Computed values

Compound & Symmetry & Case & Method & Remark & Result \\
\hline
rhombohedral Ba$_2$LaTaO$_6$ & R$\bar{3}$ & [1$\bar{1}$00] axis strained uniaxially by +0.8% & DFT-HSE06 & doubtful: the cells may differ in a second way, such as a distortion that only some of them made, so their differences needn't come from the stated change & min. Ba–1NN distance 2.703 Å; maximum first-shell bond length around barium 2.784 Å \\
cubic YMgPdAu & F$\bar{4}$3m & - & DFT-r2SCAN & - & Re ε$_r$ at 633 nm wavelength -9.8; imaginary permittivity ε″ at 633 nm 3.9 \\